Computed values

compound, space group, theory, remark, result
CaY5In3, P63/mcm, r2SCAN, -, cell volume V (18 atoms) 515.3 Å³; volume per atom 28.63 Å³
CaAg2GeS4, I222, LDA, -, conventional cell volume (Z = 2) 324.7 Å³
Cr12B3As2P4, Pm, PBE, -, cell volume 245.1 Å³; number of formula units Z 1; volume per atom 11.67 Å³
Ti4Pd2SiGe3, Amm2, LDA, -, volume of the conventional unit cell 297.9 Å³; number of formula units Z 2
Ni3Sn, I4/mmm, PBEsol, -, unit-cell volume 99.54 Å³; number of atoms in the cell 8; volume per atom 12.44 Å³
NbOIBr2, C2, rVV10, -, cell volume (Z = 4) 561.5 Å³; volume per atom 28.07 Å³
SrPtZn4, P-6m2, PBEsol, -, unit cell volume 107.6 Å³; number of formula units Z 1; volume per atom 17.93 Å³
La2PdGa10, I4/mmm, r2SCAN, -, cell volume 507.8 Å³; number of formula units Z 2
AgBiSnS3, Pmn21, r2SCAN, -, conventional cell volume 660.7 Å³; number of formula units Z 4; volume per atom 27.53 Å³
SnGeSi2O8, P3m1, r2SCAN, -, volume of the conventional unit cell 245.1 Å³; number of formula units Z 1
AlB2N3, C2/m, rev-vdW-DF2, -, cell volume 242.1 Å³; number of formula units Z 4
AlIn3, I4/mmm, PET-OMAD-S (machine-learned potential), doubtful: it relaxed to a cell whose proportions differ from the given one's by over 8%, cell volume 188.3 Å³; number of formula units Z 2
ScPtAgIn, F-43m, SCAN, -, cell volume 285.5 Å³; number of formula units Z 4
Ru2HfGe2, I4/mmm, HSE06, -, cell volume 163.2 Å³; number of atoms in the cell 10
Ba2Cu6P3, P-62m, r2SCAN, -, unit cell volume 220.1 Å³; number of atoms in the cell 11; volume per atom 20.01 Å³
LiAsBr4, C2/m, LDA, -, conventional cell volume (12 atoms) 294.5 Å³
W2MoSi6, Immm, SevenNet-0 (machine-learned potential), -, cell volume V 246.3 Å³; number of atoms in the cell 18
VAl, P21/m, r2SCAN, -, unit cell volume (4 atoms) 56.27 Å³
CH6MnN10, P21/c, r2SCAN+rVV10, -, unit cell volume 764.6 Å³; number of formula units Z 4
Mo2TeS3, P3m1, r2SCAN+rVV10, -, unit cell volume 118.2 Å³; number of formula units Z 1
CeCu2Ge2, I4/mmm, MACE-MPA-0 (machine-learned potential), -, volume of the conventional unit cell (10 atoms) 176.7 Å³
K4GeSiSe6, P1, r2SCAN+rVV10, -, conventional cell volume 364.3 Å³; number of formula units Z 1
Pd8Ga, I4/mmm, HSE06, -, volume of the unit cell 266.0 Å³; number of formula units Z 2
Ag2HgGeTe3S, Cm, r2SCAN+rVV10, -, volume of the conventional unit cell 463.4 Å³; number of atoms in the cell 16